Simulation summary

r²SCAN+U run on Rb3ZnMn2F9 (P-3m1) finished: unit cell volume (Z = 1) = 221.5 Å³
DFT-LDA run on SnCdO2 (P4mm) finished: unit-cell volume (4 atoms) = 64.92 Å³
r2SCAN meta-GGA run on ScRu3Ge (P2_1/m) finished: cell volume V (10 atoms) = 155.9 Å³, volume per atom = 15.59 Å³
r2SCAN meta-GGA run on Y6SnGe2S3 (C2/m) finished: cell volume V (Z = 2) = 584.2 Å³
r2SCAN meta-GGA run on CaNiN (P4_2/mmc) finished: cell volume V (Z = 2) = 87.98 Å³, volume per atom = 14.66 Å³
r2SCAN meta-GGA run on BaGa3SbO5 (P2_1) finished: conventional cell volume = 1294 Å³, number of atoms in the cell = 80
r2SCAN meta-GGA run on penroseite (NiSe2) finished: cell volume (Z = 4) = 219.7 Å³
r2SCAN meta-GGA run on CuGe2P3 (Imm2) finished: volume of the unit cell (Z = 2) = 229.6 Å³
PET-OMAD-S (machine-learned potential) run on ordered Mo0.75W0.25Pt (Fmm2) finished: cell volume (32 atoms) = 476.9 Å³
DFT-LDA run on ZnAl2GeO6 (P-6m2) finished: unit cell volume = 100.2 Å³, number of formula units Z = 1
DFT (PBEsol) run on MoW3 (Immm) finished: volume of the conventional unit cell = 124.8 Å³, number of atoms in the cell = 8
BEEF-vdW run on NbRu5 (Cmmm) finished: unit cell volume = 175.6 Å³, number of atoms in the cell = 12, volume per atom = 14.63 Å³
r²SCAN+rVV10 run on YAgSn (P6_3mc) finished: unit cell volume (Z = 2) = 140.6 Å³
DFT-LDA run on Sc2RhAu (P4/mmm) finished: volume of the conventional unit cell (Z = 1) = 68.29 Å³
DFT (PBEsol) run on Ti2VN3 (I4/mmm) finished: cell volume = 108.4 Å³, number of atoms in the cell = 12
r2SCAN meta-GGA run on WGa3 (Pmm2) finished: volume of the unit cell = 61.72 Å³, number of atoms in the cell = 4
CHGNet 0.3.0 (machine-learned potential) run on HfVTiO6 (P3m1) finished: conventional cell volume (9 atoms) = 88.71 Å³
rev-vdW-DF2 run on HfSiO4 (Cmmm) finished: cell volume V = 122.0 Å³, number of formula units Z = 2
r2SCAN meta-GGA run on Hg3SnH4 (P-1) finished: unit cell volume (Z = 1) = 153.5 Å³
r2SCAN meta-GGA run on Ga2TiO2 (P2/m) finished: unit cell volume (40 atoms) = 594.8 Å³, volume per atom = 14.87 Å³
PET-OMAD-S (machine-learned potential) run on RbAu2Br3 (Cmcm) finished: unit cell volume (24 atoms) = 731.9 Å³
r²SCAN+rVV10 run on La3Bi5O8I4Cl4 (Pmm2) finished: volume of the unit cell = 527.8 Å³, number of atoms in the cell = 24, volume per atom = 21.99 Å³
PET-OMat-S (machine-learned potential) run on Ta5NbN6 (P-62m) finished: conventional cell volume (12 atoms) = 129.3 Å³
r2SCAN meta-GGA run on K2AlF5 (P4/mmm) finished: volume of the conventional unit cell = 128.3 Å³, number of atoms in the cell = 8
r²SCAN+rVV10 run on Cd12Zn3SiSe16 (I-43m) finished: unit-cell volume (64 atoms) = 1743 Å³, volume per atom = 27.24 Å³
N12 run on BaMgAg2As2O8 (P-3) finished: conventional cell volume (14 atoms) = 187.4 Å³
DFT (PBEsol) run on Ni2Cu3Ag (Amm2) finished: unit-cell volume = 143.1 Å³, number of atoms in the cell = 12
DFT (PBE) run on ordered ZrS0.25Se1.75 (C2) finished: cell volume (24 atoms) = 862.8 Å³, volume per atom = 35.95 Å³
r2SCAN meta-GGA run on Pb2SnTiO6 (Pmm2) finished: cell volume V (Z = 1) = 132.6 Å³
r²SCAN+rVV10 run on Cd2Sn2As3P (C2) finished: volume of the conventional unit cell = 435.7 Å³, number of formula units Z = 2
LAK run on TiNiAl2 (P4/mmm) finished: conventional cell volume = 56.77 Å³, number of formula units Z = 1
HSE06 hybrid DFT run on Cs2OsO2F4 (C2/m) finished: volume of the unit cell (18 atoms) = 356.1 Å³, volume per atom = 19.78 Å³